Computed values

Be in P63/mmc
functional: GGA-PBE
resistivity times mean free path, ρλ (along c): 23.43 10⁻¹⁶ Ω m²